First-principles data

crystal	space group	theory	remark	result
HgTa₂O₆	P-31m, no. 162	hybrid DFT (HSE06)	-	magnetic moment 0.00 μB per formula unit
Pd₃Co₃Si₂	Pmmm, no. 47	DFT (PBE)	another spin order may be lower	M_tot 3.17 μB per formula unit
ThNi₂Ir₃	P6/mmm, no. 191	DFT (r2SCAN)	-	magnetic moment per formula unit 0.00 μB
CaLaAlO₄	Pnma, no. 62	hybrid DFT (HSE06)	-	net magnetic moment 0.00 μB per formula unit